| Crystal | Symmetry | Case | Method | Remark | Result |
|---|---|---|---|---|---|
| SnSe2 (stannic selenide) | I-42d, no. 122 | -4.5% uniaxial strain along [110] | hybrid DFT (HSE06) | - | average lateral strain 0.954 % |
| Mg3Mn2O5 | I4/mmm | - | r2SCAN+U | - | largest atomic magnetic moment 4.18 μ_B; μ_0M_s 0.00 T; energetic preference for ferromagnetism over the lowest-lying alternative ordering -67 meV per magnetic atom |
| KTlF3 | P-1, no. 2 | - | r2SCAN shifted to the HSE06 gap | - | principal refractive index at 589 nm (32° from a) 1.65; real part of the refractive index for E ∥ c at 589 nm 1.65; n(589 nm) at 43° from the b axis 1.67 |
| AcBi3S6 | P21/m | F on S's site, site 2e at 0.57 0.25 0.9, in the growth that favours it most | r2SCAN+rVV10 with HSE06 band edges | further charges may be stable | defect formation energy ΔH_D,q (q = +1, E_F = E_V) -0.04 eV; defect formation energy ΔH_D,q (q = -1, E_F = E_V) 3.42 eV |
| AgCuGa2Te2Se2 | C2, no. 5 | positive charge carriers (holes) | HSE06 + SOC | - | thermopower at 600 K for a doping level of 1e+18 cm⁻³ 547 μV K⁻¹; thermopower at 600 K for a doping level of 1e+19 cm⁻³ 354 μV K⁻¹; thermopower at 600 K for a doping level of 1e+20 cm⁻³ 189 μV K⁻¹; thermopower at 600 K for a doping level of 1e+21 cm⁻³ 90 μV K⁻¹ |
| monolayer GaTe on Pt(111) | - | - | r2SCAN+rVV10 | - | unrelaxed work of adhesion 1.28 J/m^2; interface distance d 2.42 Å; work function Φ of the contact 5.82 eV; vacuum level shift on adding the 2D layer -1.36 eV |
| Mg13Ga16 | I-43m, no. 217 | - | DFT (r2SCAN) | - | unscreened free-electron (Drude) plasma energy 3.93 eV; lowest plasmon energy 13.14 eV; negative of the ratio of the real to the imaginary part of the permittivity at 633 nm 1.1; solar absorptance of an opaque sample 19 %; luminous transmittance of a 10 nm thick film 9 %; absorptive part ε_2 of the interband dielectric function averaged from 800 to 2500 nm 110 |
| ScZn3GaS6 | R3m, no. 160 | - | DFT (PBEsol) | - | compression modulus 71 GPa |
| tungsten ditelluride/tungsten sulfoselenide bilayer | - | - | r2SCAN+rVV10 | - | binding energy per unit area 17.52 meV/Å²; interlayer separation 3.647 Å; interfacial dipole -0.087 eV |
| (NH4)2TiF6 (ammonium hexafluorotitanate(IV)) | P-3m1, no. 164 | - | r2SCAN+rVV10 | - | E_form -1.83 eV per atom |
| Ca2YWO6 | P21/c, no. 14 | - | hybrid DFT (HSE06) | - | calculated smallest direct gap 1.36 eV |
| La2Pd6As | R-3m, no. 166 | - | DFT (r2SCAN) | - | ⟨q_Bader⟩(La) 1.59 e; ⟨q_Bader⟩(Pd) -0.48 e; ⟨q_Bader⟩(As) -0.28 e |
| Mn2GeBr6 | P-31m | - | r2SCAN+rVV10 | - | frequency of the lowest Γ-point optical mode (negative values denote imaginary frequencies) 52.31 cm⁻¹ |
| Ba2TiSi2O8 | P4bm | Ti 2p3/2 core level | hybrid DFT (HSE06) | - | core-level-to-VBM binding energy difference 454.85 eV |
| V2Al5Ge5 | Cmcm, no. 63 | (021) surface plane, top layer Al, then Ge, Al and Ge | DFT (r2SCAN) | - | work function φ 4.46 eV |
| La2Pt2O7 | Fd-3m, no. 227 | - | DFT (r2SCAN) | - | average self-force constant of La 217 N/m; average self-force constant of Pt 550 N/m; average self-force constant of O 198 N/m |
| HfAu4 | I4/m, no. 87 | +1% uniaxial strain along [001] | HISS | - | frequency of the lowest Γ-point optical mode (negative values denote imaginary frequencies) 79.15 cm⁻¹ |
| YCuSi | P63/mmc, no. 194 | (10-12) surface plane, top layer CuSi, then 2 Y | DFT (r2SCAN) | - | perpendicular relaxation of the outermost copper atoms away from the slab's central plane -0.81 Å; perpendicular relaxation of the outermost silicon atoms away from the slab's central plane -0.31 Å |
| Y3ONS2 | C2/m | P on S's site, site 4i at 0.36 0 0.53 | r2SCAN with HSE06 band edges | - | PL band width W(300 K) for electron capture by the 0 state 0.42 eV |
| D019 MgCd3 | - | - | DFT (r2SCAN) | - | V_zz(Mg) -0.14 ×10²¹ V/m²; Mg-site field-gradient asymmetry parameter 0.00; Mg quadrupolar coupling magnitude 0.679 MHz; highest-frequency Mg NQR line 0.204 MHz; V_zz(Cd) 2.33 ×10²¹ V/m²; Cd-site field-gradient asymmetry parameter 0.70 |
| TlCeNiSe3 | P21/m, no. 11 | - | r2SCAN+rVV10 | - | electronic DOS at the Fermi energy 0.73 per eV per atom |
| Ca4Bi6O13 | Amm2, no. 38 | - | DFT (r2SCAN) | - | average frequency weighted by the Ca partial VDOS 216 cm⁻¹; average frequency weighted by the Bi partial VDOS 111 cm⁻¹; average frequency weighted by the O partial VDOS 353 cm⁻¹ |
| SrCuSi | P63/mmc, no. 194 | - | DFT (r2SCAN) | - | reflectivity (450 nm) 60 %; reflectivity (550 nm) 67 %; reflectivity (633 nm) 65 %; reflectivity (650 nm) 64 % |
| trigonal BaMg2P2(0001) covered by cubic copper(111) | - | - | r2SCAN+rVV10 | - | shortest nearest-neighbor distance across the interface 2.44 Å; interfacial dipole 1.95 eV |